Calculated properties

A (110) slab of tetragonal Ti4HfN5 [I4/mmm, No. 139] (4.3 Å thick film) was studied in TM, where its work function equals 2.76 eV.
Within r2SCAN+rVV10, NiSb2(101) with a Co2Al9(001) overlayer is found to have a W_sep of 2.04 J/m^2, a minimum distance across the interface d_min of 2.41 Å and a contact potential of -0.26 eV.
Within DFT (r2SCAN), Ti2FeCoIr2Al2 [P-4m2] is found to have a formation energy from the elements of -0.84 eV/atom.
Within r2SCAN + spin-orbit coupling, triclinic Ag2BaGeTe3S [P1, No. 1] (remark: The undoped crystal's own electrons and holes change the coefficient by 10 μV/K or more up to 10¹⁹ per cm³ at 600 K and up to 10¹⁹ at 900 K, and the second set's often at heavier doping and lower temperature too. Those values, of which some even have their sign reversed, hang on the gap, and on giving electrons and holes the same relaxation time. r2SCAN usually makes a gap too narrow. HSE06 gives these bands a gap of 0.65 eV) is found to have an electrical conductivity divided by relaxation time (undoped, third-best conducting axis, 300 K) of 0.0056 ×10¹⁸ per Ω m s, an electrical conductivity divided by relaxation time (undoped, third-best conducting axis, 600 K) of 0.18 ×10¹⁸ per Ω m s and an electrical conductivity divided by relaxation time (undoped, third-best conducting axis, 900 K) of 0.72 ×10¹⁸ per Ω m s.
SnSi3 [P3m1] was studied in MS2, where its volume per atom equals 23.4 Å³/atom.
Within hybrid DFT (HSE06), the (100) surface of EuAu2Ge2 [I4/mmm] (6.6 Å film) is found to have a net spin moment of 1.44 μ_B/atom.
Im-3m V(100) on Ibam Na3AgO2(110) was studied in r2SCAN+rVV10, where its minimum distance across the interface d_min equals 1.80 Å and its interface dipole (ID) equals 2.51 eV.
Within DFT (r2SCAN), hexagonal GaInZn2O5 [P6_3/mmc, No. 194] is found to have a square root of the c-axis mean-square displacement (MSD) of Zn at 298 K of 0.079 Å, an rms thermal displacement of Zn atoms normal to the c axis at 298 K of 0.082 Å, a square root of the c-axis mean-square displacement (MSD) of In at 298 K of 0.084 Å, an rms thermal displacement of In atoms normal to the c axis at 298 K of 0.062 Å, a square root of the c-axis mean-square displacement (MSD) of Ga at 298 K of 0.073 Å and an rms thermal displacement of Ga atoms normal to the c axis at 298 K of 0.065 Å.
A (01-12) slab of rhombohedral ZrBi6O12 [R-3, No. 148] (outermost layer Bi, subsurface 2 O) was studied in DFT (r2SCAN), where its work function equals 5.34 eV.
monoclinic In3Pd2Ca2 [C2/m, No. 12] was studied in DFT (r2SCAN), where its G equals 29.9 GPa, its elastic modulus equals 77.8 GPa, its Poisson's ratio σ equals 0.30, its mass density equals 6.60 g/cm3, its incompressibility K equals 63.2 GPa and its universal elastic anisotropy (AU) equals 0.88.
orthorhombic Pu2K2Br7 [Cmmm, No. 65] was studied in hybrid DFT (HSE06), where its computed energy gap for one spin direction equals 4.88 eV.
Within DFT (r2SCAN), Pd3SnO8 [C2/m] is found to have a volume per atom of 16.5 Å³/atom.